TeY (P-6m2) by DFT-PBE → cell volume (2 atoms) 59.19 Å³, volume per atom 29.60 Å³
Ca2Ni2O7Si (P-42_1m) by PBE+U → cell volume 313.0 Å³, number of atoms in the cell 24
cubic perovskite CsF3Mg by DFT-PBE → cell volume (5 atoms) 76.80 Å³, volume per atom 15.36 Å³
In4P4PbSi (Amm2) by PET-OMAD-S (machine-learned potential) → cell volume 464.4 Å³, number of atoms in the cell 20
CTiZr (F-43m) by DFT (r2SCAN) → cell volume (48 atoms) 745.4 Å³
ilmenite-type MnO3Zn by DFT-PBE → cell volume (hexagonal axes) 301.8 Å³, number of formula units Z 6
YAgSe2 (C2/m) by DFT-PBEsol → cell volume 397.1 Å³, number of atoms in the cell 16
GeHf2O8Si (P-4m2) by DFT-PBEsol → cell volume (12 atoms) 140.8 Å³, volume per atom 11.74 Å³
Au3HP4Si4 (Cmc2_1) by DFT (r2SCAN) → cell volume (48 atoms) 977.8 Å³
CuHfN2 (I41/amd) by r²SCAN+rVV10 → cell volume 180.7 Å³, number of atoms in the cell 16, volume per atom 11.29 Å³
Lu4Sc2SiZn5 (Cm) by DFT-PBEsol → cell volume 460.8 Å³, number of formula units Z 2
Al3GaMn4Nb4Ni4 (P-43m) by DFT (LDA) → cell volume 203.9 Å³, number of formula units Z 1, volume per atom 12.74 Å³